DFT results

Calculations on the (001) surface of monoclinic P4 V1 (C2/c, no. 15) (2 P termination above V, from the bulk band edges) with DFT (r2SCAN) yield a surface electron affinity of 4.93 eV.
Calculations on a (100) film of Na3H2I (about 9 Å thick (on the ordered crystal's own axes), with Rb for the outermost Na) with DFT (r2SCAN) yield an electron affinity of 0.47 eV.
With r2SCAN+rVV10, we obtain for the (001) surface of chalcopyrite CdGeAs$_2$ (a half-occupied layer of As termination above CdGe, from the bulk band edges) a surface electron affinity of 4.90 eV.
Calculations on the (101) surface of FePdTeO6 (P42nm) (ending in O over FeO, from the bulk band edges) with DFT (r2SCAN) yield a surface electron affinity of 6.11 eV.